At the r2SCAN+rVV10 level, MnNbTe4 in P2/m, #10 shows an area-normalized exfoliation energy of 22.6 meV/Å², an exfoliation energy of 98 meV per atom, an exfoliation energy for a more favorable stacking order of 23.0 meV/Å², a monolayer DOS at E_F of 0.35 per eV per atom and a Φ_monolayer of 4.94 eV.
According to r2SCAN+rVV10, PdAlTe2 in P2/m, #10 has an area-normalized exfoliation energy of 20.0 meV/Å².
According to r2SCAN+rVV10, Sc3SBr7 in P3m1 has an area-normalized exfoliation energy of 12.9 meV/Å², an exfoliation energy of 59 meV per atom, an electrostatic potential step across the monolayer of 0.21 eV, a geometric thickness of one layer (without vdW radii) of 3.04 Å and a single-layer strain on separation from the parent crystal of 0.0 %.
At the r2SCAN+rVV10 level, C14H14Cl2N4Pb in P2/c shows an area-normalized exfoliation energy of 14.7 meV/Å², an exfoliation energy of 27 meV per atom and a single-layer ionization energy (IE) of 5.16 eV.
According to r2SCAN+D4, Si2Se in Cmcm, #63 has an area-normalized exfoliation energy of 15.11 meV/Å².
At the r2SCAN+rVV10 level, WSe2 in C2/m, #12 shows an area-normalized exfoliation energy of 20.7 meV/Å², an exfoliation energy of 67 meV per atom, a Φ_monolayer of 5.21 eV, a geometric thickness of one layer (without vdW radii) of 3.75 Å and a basal spacing of the crystal of 6.62 Å.
At the r2SCAN+rVV10 level, VWTe4 in Cm shows an area-normalized exfoliation energy of 26.2 meV/Å², an exfoliation energy of 97 meV per atom, a monolayer DOS at E_F of 0.35 per eV per atom, an electrostatic potential step across the monolayer of 0.08 eV and a geometric thickness of one layer (without vdW radii) of 4.12 Å.
According to r2SCAN+rVV10, GePS in Pnna, #52 has an area-normalized exfoliation energy of 17.7 meV/Å², an exfoliation energy of 70 meV per atom, a single-layer ionization energy (IE) of 6.31 eV, an electron affinity (EA) of a single layer of 3.95 eV and a geometric thickness of one layer (without vdW radii) of 3.15 Å.